We ran r2SCAN meta-GGA on AgAl2LaSi [#107] and found that its mean Bader effective charge Q_B of La is 1.45 e, its mean Bader effective charge Q_B of Ag is -1.99 e, its mean Bader effective charge Q_B of Al is 1.25 e and its mean Bader effective charge Q_B of Si is -1.96 e. When Nd3O7Ru [#38] is calculated with r2SCAN meta-GGA, the C11 is 257 GPa, the C12 is 125 GPa, the C13 is 65.7 GPa, the C22 is 282 GPa, the C23 is 103 GPa and the C33 is 104 GPa.